DFT results

tetragonal Mg₄IrPt₃ [P4/mmm, tetragonal]
functional: r²SCAN
density of states at the Fermi level with spin-orbit coupling: 0.18 per eV per atom
cohesive energy including spin-orbit coupling: 4.32 eV per atom